Simulation summary

Task: estimate the DFT-r2SCAN result for Hf₂Pd₃Zn₂ (No. 12).
Answer: reflection dip wavelength λ_dip 420 nm and dip reflectance 33 %

Q: What does DFT-r2SCAN give for V₄MoMn₅ (No. 123)?
A: The reflection dip wavelength λ_dip is 520 nm and the dip reflectance is 46 %.

Task: estimate the DFT-r2SCAN result for Hf₄GaPN₂ (No. 187).
Answer: reflection dip wavelength λ_dip 490 nm and dip reflectance 51 %

Q: What does DFT-r2SCAN give for ScAuGa (P-62m)?
A: The reflection dip wavelength λ_dip is 460 nm and the dip reflectance is 50 %.

Task: estimate the DFT-r2SCAN result for Hf3Cu6Ga5 (Immm).
Answer: reflection dip wavelength λ_dip 400 nm and dip reflectance 41 %

Q: What does DFT-r2SCAN give for LaMg2Sn2 (I4/mmm)?
A: The reflection dip wavelength λ_dip is 560 nm and the dip reflectance is 49 %.

Task: estimate the DFT-r2SCAN result for V3Fe4Zn (R-3m).
Answer: reflection dip wavelength λ_dip 570 nm and dip reflectance 49 %

Q: What does DFT-r2SCAN give for ordered CaMg₀.₅Zn₀.₅ (No. 123)?
A: The reflection dip wavelength λ_dip is 610 nm and the dip reflectance is 50 %.